DFT results

- B2LuO6Sc (space group R-3), under uniaxial strain of +1% in the [0001] direction, other dimensions fixed: HSE06 hybrid DFT lowest optical phonon at the zone centre (negative if imaginary) 135.6 cm⁻¹
- CdLi2Se2SiTe2 (space group C2): DFT (PBEsol) lowest optical phonon at the zone centre (negative if imaginary) 45.03 cm⁻¹, mean electronic relative permittivity 6.862, long-wavelength refractive index (mean over directions) 2.620
- VNbWC3 (space group I4mm), +1% uniaxial strain along [100]: r2SCAN meta-GGA lowest optical phonon at the zone centre (negative if imaginary) 132.1 cm⁻¹
- BaAlCuAs2 (space group I-4m2): DFT (PBEsol) lowest optical phonon at the zone centre (negative if imaginary) 59.18 cm⁻¹
- As3BaW (space group C2/m): DFT (PBEsol) lowest optical phonon at the zone centre (negative if imaginary) 58.68 cm⁻¹
- chalcopyrite Sb2SiZn: DFT (PBEsol) lowest optical phonon at the zone centre (negative if imaginary) 52.69 cm⁻¹, mean lattice thermal conductivity at 300 K 17.98 W/(m K), lattice thermal conductivity across the c axis at 300 K 17.99 W/(m K), lattice thermal conductivity along the c axis at 300 K 17.95 W/(m K), mean lattice thermal conductivity at 300 K with a single isotope of each element 18.43 W/(m K)
- B7AlN8 (space group P3m1): r2SCAN meta-GGA lowest optical phonon at the zone centre (negative if imaginary) 134.5 cm⁻¹, mean lattice thermal conductivity at 300 K 246.7 W/(m K), lattice thermal conductivity across the c axis at 300 K 314.4 W/(m K), lattice thermal conductivity along the c axis at 300 K 111.2 W/(m K), mean lattice thermal conductivity at 300 K with a single isotope of each element 328.9 W/(m K)
- Cd7MgSSe7 (space group P3m1), (0001) biaxial strain, ε_∥ = -1.5%, ε_⊥ = 0: HSE06 hybrid DFT lowest optical phonon at the zone centre (negative if imaginary) 17.51 cm⁻¹